First-principles data

Crystal	Symmetry	Method	Remark	Result
MgNiAsCl	P-6m2	SCAN	doubtful; another spin order may be lower	net magnetic moment 1.77 μB per formula unit
La5Te4I	R-3m	DFT-r2SCAN	-	net magnetic moment per formula unit 0.00 μB
lithium lutetium bismuth iodide (Li2LuBiI6)	P21/m	r²SCAN+D4	-	total spin moment per formula unit 0.00 μB
cesium silver bromide (CsAgBr3)	C2/m	DFT-r2SCAN	-	total spin moment 0.00 μB per formula unit
Yb2CH2	P-3m1	DFT-r2SCAN	-	total magnetic moment 0.00 μB per formula unit
B20 manganese monosilicide	-	DFT-PBEsol	-	net magnetic moment 0.92 μB per formula unit
calcium manganese oxide (CaMn2O4)	Fddd	r²SCAN+U	-	magnetic moment per formula unit 0.00 μB
Ca4Ir intermetallic	Fd-3m	DFT-r2SCAN	-	magnetic moment per formula unit 0.00 μB
praseodymium nickel silicide (PrNiSi)	P4/nmm	PBEsol+SOC	another spin order may be lower	net moment 2.33 μB/formula unit
Ti6PdCu2 intermetallic	I4/mmm	DFT-r2SCAN	-	total magnetic moment 0.00 μB/formula unit
barium azide	P21/m	DFT-r2SCAN	-	net moment 0.00 μB/formula unit
YFe2 intermetallic	Fd-3m	DFT-PBE	-	total spin moment 2.94 μB/formula unit